{"formula": "Zr3CP", "sg": "Cmcm", "xc": "PET-MAD-S 1.6 (machine-learned potential)", "cell volume [Å³]": 333.0, "number of formula units Z": 4, "volume per atom [Å³]": 16.65}
{"formula": "Ca1 I3 K1", "sg": "Cmcm", "xc": "r2SCAN+rVV10", "cell volume (Z = 4) [Å³]": 786.6}
{"formula": "Cu1 In1 Se8 Ti4", "sg": "R3m", "xc": "r²SCAN", "cell volume (hexagonal axes) [Å³]": 934.5, "number of formula units Z": 3}
{"formula": "Co1 Cu8", "sg": "I4/mmm", "xc": "r²SCAN", "cell volume [Å³]": 206.6, "number of formula units Z": 2}
{"formula": "La1 Pb6 Y1", "sg": "Fm-3m", "xc": "r²SCAN", "cell volume [Å³]": 945.6, "number of atoms in the cell": 32}
{"formula": "LuPrSn6", "sg": "P4/mmm", "xc": "GGA-PBE", "cell volume [Å³]": 210.5, "number of formula units Z": 1}
{"formula": "C1 Co2 Ir4 Os3", "sg": "P-3m1", "xc": "GGA-PBEsol", "cell volume [Å³]": 124.0, "number of formula units Z": 1}
{"formula": "RhCu3", "sg": "Cmmm", "xc": "r²SCAN", "cell volume [Å³]": 97.44, "number of atoms in the cell": 8}
{"formula": "Cu2 Hg1 Sn1 Te4", "sg": "Aem2", "xc": "r²SCAN", "cell volume [Å³]": 968.4, "number of atoms in the cell": 32}
{"formula": "Ag1 Pt4 Sr1", "sg": "F-43m", "xc": "optB88-vdW", "cell volume (24 atoms) [Å³]": 454.8, "volume per atom [Å³]": 18.95}
{"formula": "cubic PbHfO3", "sg": "Pm-3m", "xc": "GGA-PBE", "cell volume (5 atoms) [Å³]": 71.24}
{"formula": "Sc2Pd3Pt", "sg": "R-3m", "xc": "GGA-PBEsol", "cell volume (hexagonal axes) [Å³]": 303.2, "number of atoms in the cell": 18}
{"formula": "BiAl2SbO6", "sg": "P4/m", "xc": "r²SCAN", "cell volume (Z = 4) [Å³]": 501.2}
{"formula": "MnP-type PdGe", "sg": "Pnma", "xc": "r²SCAN", "cell volume [Å³]": 129.1, "number of formula units Z": 4}
{"formula": "Mo1 Ni8 V1", "sg": "P4/m", "xc": "OFR2", "cell volume (Z = 1) [Å³]": 109.8, "volume per atom [Å³]": 10.98}
{"formula": "Nb1 Ni1 Pd1 Ta1", "sg": "P4mm", "xc": "r²SCAN", "cell volume (Z = 1) [Å³]": 61.68}
{"formula": "Cs4Si2AsP3", "sg": "Cm", "xc": "GGA-PBEsol", "cell volume (20 atoms) [Å³]": 655.9, "volume per atom [Å³]": 32.80}
{"formula": "O6 Pb1 Sn1 Sr2", "sg": "Pmm2", "xc": "SevenNet-0 (machine-learned potential)", "cell volume [Å³]": 149.8, "number of formula units Z": 1}
{"formula": "D022 TaAl3", "xc": "r²SCAN", "cell volume [Å³]": 125.1, "number of atoms in the cell": 8}
{"formula": "W2C", "sg": "P-31m", "xc": "GGA-PBEsol", "cell volume (9 atoms) [Å³]": 110.9}
{"formula": "Al2 As2 In2 P1 Sb1", "sg": "Pm", "xc": "r²SCAN", "cell volume (8 atoms) [Å³]": 210.1}
{"formula": "K1 Mo1 Nb1 O6", "sg": "Pm", "xc": "r²SCAN", "cell volume [Å³]": 234.9, "number of formula units Z": 2, "volume per atom [Å³]": 13.05}
{"formula": "Ag2 Cd1 Ge1 S4", "sg": "I-4", "xc": "GGA-PBEsol", "cell volume (Z = 2) [Å³]": 357.0}
{"formula": "ZB GaAs", "xc": "r2SCAN+D3(BJ)", "cell volume (Z = 4) [Å³]": 180.6}
{"formula": "Br6 Cd1 Cs1 Sc1", "sg": "P312", "xc": "GGA-PBEsol", "cell volume (9 atoms) [Å³]": 340.1}
{"formula": "La2 Pd1 Sn4", "sg": "Amm2", "xc": "r²SCAN", "cell volume [Å³]": 384.2, "number of formula units Z": 2, "volume per atom [Å³]": 27.44}
{"formula": "Br3 K1 Ni1", "sg": "Pnma", "xc": "r2SCAN+rVV10", "cell volume [Å³]": 509.8, "number of atoms in the cell": 20}
{"formula": "Cl8 O1 P1 Sb1", "sg": "Pnma", "xc": "r2SCAN+D3(BJ)", "cell volume (44 atoms) [Å³]": 1150}
{"formula": "Al3 Ir2 Ni1 Ti3", "sg": "P-62m", "xc": "MACE-MPA-0 (machine-learned potential)", "cell volume (9 atoms) [Å³]": 133.4}
{"formula": "Ni1 Pd1", "sg": "I41/amd", "xc": "GGA-PBE", "cell volume (8 atoms) [Å³]": 106.2}
{"formula": "C2 In1 Se1 Ti4", "sg": "P-6m2", "xc": "r²SCAN", "cell volume [Å³]": 114.0, "number of formula units Z": 1, "volume per atom [Å³]": 14.25}
{"formula": "Cd1 Cu3 F12 K4", "sg": "Im-3m", "xc": "r²SCAN", "cell volume [Å³]": 553.2, "number of formula units Z": 2, "volume per atom [Å³]": 13.83}